Computed values

[r²SCAN] Ta4MgCaO10 (Amm2): volume of the conventional unit cell = 476.7 Å³, number of atoms in the cell = 32
[GFN1-xTB (tight binding)] nantokite (cuprous chloride): unit-cell volume = 167.1 Å³, number of atoms in the cell = 8, volume per atom = 20.89 Å³
[GGA-PBEsol] MgHgSe2 (R3m): cell volume (hexagonal axes, 12 atoms) = 338.1 Å³
[r²SCAN] Cd2Mg4S5Se (P3m1): cell volume V = 289.2 Å³, number of atoms in the cell = 12